Computed values

r2SCAN meta-GGA run on Sc2HfCo5B2 in P4/mbm finished: density of states at the Fermi level = 0.21 per eV per atom